eta-Mn$_{3}$N$_{2}$
functional: r2SCAN meta-GGA
unit cell volume: 105.8 Å³
number of atoms in the cell: 10

HfZrO4 (Cmmm)
functional: PET-OMat-S (machine-learned potential)
conventional cell volume (12 atoms): 154.7 Å³
volume per atom: 12.89 Å³